Calculated properties

DFT-r2SCAN gives KNO2 (Imm2) a cell volume of 147.4 Å³ and a number of formula units Z of 2.

r²SCAN+rVV10 predicts that monoclinic NiPdP₄ (P2/c) has a cell volume V of 187.6 Å³ and a number of atoms in the cell of 12.

r²SCANh gives monoclinic Ag₂In₂GeSe₆ (Cc) a unit cell volume (Z = 4) of 1180 Å³ and a volume per atom of 26.81 Å³.

DFT-r2SCAN predicts that cubic Rh₂MnAl (Fm3̄m) has a unit cell volume of 217.4 Å³ and a number of formula units Z of 4.